Simulation summary

According to r2SCAN, Mg₃Sc₂Y₃ (Immm) has a mass density of 3.29 g/cm3. At the r2SCAN level, Fe-Nb-Si-B amorphous alloy (11 at.% Nb, 9 at.% Si and 8 at.% B, balance Fe) (remark: a learned potential made the glass) shows a ρ of 7.40 g/cm3. At the r2SCAN level, GaSrO (P2₁/m) shows a mass density of 5.46 g/cm3, a ΔE vs. competing phases of 71 meV atom⁻¹, a cohesion energy of 4.42 eV per atom and a D(E_F) of 0.13 per eV per atom. At the r2SCAN level, InNi₂SbO₆ (R3) shows a mass density of 6.77 g/cm3 and a cohesion energy of 4.63 eV per atom. According to r2SCAN, ordered ZnGe₀.₅Si₀.₅P₂ (I-4) has a mass density of 3.80 g/cm3, a ΔE vs. competing phases of 0 meV atom⁻¹ and a cohesion energy of 3.48 eV per atom. According to r2SCAN, delafossite AlAuO₂ (R-3m) has a mass density of 9.55 g/cm3, a ΔE vs. competing phases of 15 meV atom⁻¹ and a cohesion energy of 5.26 eV per atom. At the r2SCAN level, NaCu3Sn2O6 (C2/m) shows a mass density of 5.75 g/cm3, a ΔE vs. competing phases of 19 meV atom⁻¹ and a cohesion energy of 4.38 eV per atom. According to r2SCAN, LaGaO3 (R-3) (no spin) has a mass density of 6.48 g/cm3 and a cohesion energy of 5.80 eV per atom. Experimentally, LaGaO3 (perovskite, Pnma) has a density of 7.208 g/cm³ (from unit-cell volume). According to PBEsol, In₃NaAs₂S₂ (P-4m2) has a mass density of 4.397 g/cm3, a mean nearest-neighbor separation of 2.577 Å, a unit-cell parameter a of 4.191 Å, a lattice parameter c of 12.51 Å and an average Na-site bond length (4 nearest neighbors) of 2.737 Å. At the r2SCAN+rVV10 level, SnGeSiS₆ (P1) shows a mass density of 3.28 g/cm3, a ΔE vs. competing phases of 6 meV atom⁻¹ and a cohesion energy of 3.98 eV per atom. According to r2SCAN, AuPdLaO₄ (C2/c) has a mass density of 8.86 g/cm3 and a ΔE vs. competing phases of -31 meV atom⁻¹. According to r2SCAN+rVV10, TiPoTe (P3m1) has a mass density of 7.42 g/cm3, a cohesion energy of 3.98 eV per atom and a D(E_F) of 0.46 per eV per atom. At the r2SCAN+rVV10 level, amorphous silicon lanthanum zirconium oxide (La/(Si+La+Zr) = 0.25, Zr/(Si+La+Zr) = 0.06) (remark: a learned potential made the glass) shows a ρ of 3.62 g/cm3. At the r2SCAN level, Fe15Ni (Pm-3m) shows a mass density of 8.00 g/cm3. At the r2SCAN+rVV10 level, amorphous aluminum tantalum titanium oxide (Ta/(Al+Ta+Ti) = 0.31, Ti/(Al+Ta+Ti) = 0.3) (remark: a learned potential made the glass) shows a ρ of 5.29 g/cm3. According to r2SCAN, Ga₂MgGeN₄ (Pc) has a mass density of 5.26 g/cm3, a ΔE vs. competing phases of 7 meV atom⁻¹ and a cohesion energy of 4.49 eV per atom. According to r2SCAN, SrInNbO5 (C2/c) has a mass density of 5.21 g/cm3. According to r2SCAN, GaAl3P4 (P-43m) has a mass density of 2.78 g/cm3, a ΔE vs. competing phases of 3 meV atom⁻¹ and a cohesion energy of 4.08 eV per atom. At the r2SCAN level, Zn₂MgSb₃ (P2₁/c) shows a mass density of 5.38 g/cm3, a ΔE vs. competing phases of 45 meV atom⁻¹ and a cohesion energy of 2.20 eV per atom. According to PBEsol, spinel CuTi2S4 (Fd-3m) has a mass density of 3.97 g/cm3, a ΔE vs. competing phases of -23 meV atom⁻¹ and a D(E_F) of 0.62 per eV per atom. At the HSE06 level, HgPbSrO₂Cl₂ (Cm) shows a mass density of 6.352 g/cm3, a mean nearest-neighbor separation of 2.424 Å, a unit-cell parameter a of 11.94 Å, a lattice parameter b of 3.918 Å, a lattice parameter c of 7.858 Å and an angle β between the conventional lattice vectors a and c of 121.7 °. According to LDA, BaCaN4 (C2/m) has a mass density of 4.52 g/cm3, a ΔE vs. competing phases of 48 meV atom⁻¹ and a D(E_F) of 0.48 per eV per atom. According to r2SCAN, Sc4RuZn (P4/mmm) has a mass density of 4.72 g/cm3. According to r2SCAN+rVV10, amorphous aluminum lanthanum silicon oxide (La/(Al+La+Si) = 0.26, Si/(Al+La+Si) = 0.07) (remark: a learned potential made the glass) has a ρ of 4.099 g/cm3, a Young's modulus of 101.624 GPa, an avg. CN of cations of 4.970, a mean bond distance of 2.043 Å and a formation energy per atom (E_form) of -3.366 eV per atom.